Computed values

Crystal, Space group, Case, Method, Remark, Result
GaGeSb, P-3m1, -, r2SCAN+rVV10, -, average vibrational frequency of the gallium atoms 169 1/cm; average vibrational frequency of the germanium atoms 170 1/cm; average vibrational frequency of the antimony atoms 132 1/cm
amorphous Si78B22 oxynitride with 16% N, -, -, r2SCAN, a learned potential made the glass, static dielectric constant ε0 4.39
Hg2TlAs2, R-3m, -, rev-vdW-DF2, -, formation enthalpy 0.0 eV/atom
ZrP2S6, P42/m, -, r2SCAN, -, main component Vzz of the EFG tensor at Zr 7.23 ×10²¹ V/m²; Zr-site field-gradient asymmetry parameter 0.00; abs(CQ) for Zr 30.8 MHz; Zr NQR frequency ν_NQR (highest line) 9.23 MHz; main component Vzz of the EFG tensor at P 1.22 ×10²¹ V/m²; P-site field-gradient asymmetry parameter 0.20
Tm2Pd2Pb, P4/mbm, -, r2SCAN, -, electron-phonon coupling strength 0.40; relative contribution of the three lowest phonon branches to λ 22 %; SC transition temperature with 4f magnetism ignored 0.16 K; anisotropic superconducting Tc neglecting 4f magnetic moments 0.23 K; superconducting transition temperature from the McMillan equation without 4f moments 0.19 K; Allen–Dynes Tc neglecting 4f magnetic moments 0.19 K
TiO glass (atomic ratio Ti:O = 33.3:66.7), -, "bromine-on-oxygen substitution, site-averaged", HSE06, this method missed its lab check; a learned potential made the glass, "vertical trap level above the valence band edge for q = 0 → +1 2.54 eV; 0 → +1 charge transition level below the conduction band bottom, atoms fixed in the relaxed structure of charge state 0 1.70 eV"
Ca4CrN4, P-1, -, r2SCAN, -, band-gap shift per unit pressure 6.1 meV/GPa; calculated band gap volume deformation potential -0.59 eV; calculated derivative of the smallest direct gap with respect to ln V 0.75 eV; log-log slope of magnetic moment versus volume 0.38; bulk modulus 97.1 GPa
CaYMo2O8, I-4, -, r2SCAN+U, -, energy above the ground-state hull 28 meV/atom; mass density 4.92 g cm⁻³
Y4AuTe3, Cmmm, "(010) surface, ending in Y2AuTe over Y", r2SCAN+rVV10, -, WF 3.6 eV
Ga4B3As7, R3m, -2% biaxial strain parallel to (0001), PET-OMAD-S+D3(BJ) (machine-learned potential), -, mean atomic volume 18 Å^3/atom
"Ge–Sb–Te–Se glass (23 at.% Ge, 18 at.% Sb, 18 at.% Te and 41 at.% Se)", -, -, r2SCAN+rVV10, a learned potential made the glass; its conductivities tend to be high, "κ_min (Cahill-Pohl, 300 K) 0.28 W m-1 K-1; Cahill–Pohl κ_min(T → ∞) 0.28 W m-1 K-1; speed of sound (longitudinal) 2.36 km s⁻¹; transverse sound velocity vt 1.29 km s⁻¹"
Cu6GeWS8, P63mc, at 600 K, r2SCAN, -, median heat-carrier MFP 72 nm; median group velocity vg of the heat carriers 2.2 km s⁻¹; thermal-conductivity-weighted median phonon lifetime 30 ps
Zr2Al3, Fdd2, "(001)-plane biaxial strain: -3%, cell clamped out of plane", r2SCAN, -, density of states N(E) averaged over approximately EF ± 0.2 eV 0.489 states/eV per atom; elastic strain energy 31.89 meV/atom; mean in-plane stress σ∥ (positive = tensile) -9.819 GPa
VP4, C2/c, -0.8% biaxial strain parallel to (100), r2SCAN, -, mean atomic volume 16 Å^3/atom
SrMgF4, Cmc21, "S on F's site, site 4a at 0 0.08 0.57", HSE06, further charges may be stable, (+3/+1) charge transition level above the VBM 2.60 eV; (+3/+1) charge transition level below the CBM 6.52 eV; (+1/0) charge transition level above the VBM 3.79 eV; (+1/0) charge transition level below the CBM 5.33 eV; (0/-1) charge transition level above the VBM 4.44 eV; (0/-1) charge transition level below the CBM 4.68 eV
Rb2K3NaCl6, C2/m, -, r2SCAN+rVV10, -, main component Vzz of the EFG tensor at Rb 1.08 ×10²¹ V/m²; Rb-site field-gradient asymmetry parameter 0.04; abs(CQ) for Rb 3.50 MHz; Rb NQR frequency ν_NQR (highest line) 1.75 MHz; main component Vzz of the EFG tensor at Na -0.21 ×10²¹ V/m²; Na-site field-gradient asymmetry parameter 0.49
RbIrCdIn2, P4/mmm, -, r2SCAN, -, interband part of Im ε(ω) at a photon energy of 3 eV 13; interband part of Im ε(ω) at a photon energy of 5 eV 5.2
K2Zn(CN)4, Fd-3m, -, LDA, -, shear modulus of a randomly oriented polycrystal 4.16 GPa; isotropic modulus of elasticity E 11.8 GPa; isotropic Poisson ratio ν 0.416; c11 31.7 GPa; c12 19.1 GPa; c13 19.1 GPa
MgPd6Au8, R-3, -, r2SCAN, -, calculated bandgap 0.0 eV
Au7In3, P-3c1, -, r2SCAN, -, Re εr at 633 nm wavelength -18; imaginary relative permittivity (2nk) at 633 nm 25
Ga3Al5, Fmmm, -, r2SCAN, -, Re εr at 633 nm wavelength -62; imaginary relative permittivity (2nk) at 633 nm 24
MgSn3Br8, C222, -, r2SCAN+rVV10 shifted to the HSE06 gap, -, calculated absorption onset relative to the band gap 0.05 eV; absorption threshold for vertical transitions at α = 10 μm⁻¹ 2.05 eV; direct absorption coefficient at 589 nm 12 per μm; theoretical maximum power conversion efficiency of a 0.5 μm thick solar cell from direct absorption 25.8 %
RuAl4, Cm, -, r2SCAN, -, nearest-neighbour bond length d(Ru–Al) 2.47 Å; minimum Al–Al interatomic distance 2.56 Å
La(SeO4)Cl, C2/m, -, r2SCAN, -, r2SCAN Eg w/o SOC 3.84 eV